DFT results

At the r²SCAN level, Pt2SbS4 (No. 88) shows an electric field gradient V_zz at Sb of 13.0 ×10²¹ V/m², an electric field gradient asymmetry η at the antimony nucleus of 0.00, an absolute value of eQV_zz/h at the antimony nucleus of 171 MHz, a highest pure quadrupole resonance frequency of antimony of 51.3 MHz, an electric field gradient V_zz at S of -3.14 ×10²¹ V/m² and an electric field gradient asymmetry η at the sulfur nucleus of 0.95. According to r²SCAN, Sr3Ag2Si4 (No. 12) has a C46 of -5.5 GPa. At the GGA-PBEsol level, a (101)-cut slab of CuGa2Te4 (about 10 Å thick (on the ordered crystal's own axes)) shows a density of electronic states g(E) within roughly 0.2 eV on either side of the Fermi level of 0.552 states/eV per atom. At the PBEsol+DMFT level, Cu2CrO2 (No. 164) (remark: not the ground state) shows a highest long-lived on-site d-electron moment in the paramagnetic (PM) phase of 2.864 μB and a largest instantaneous d-electron local moment of 3.027 μB.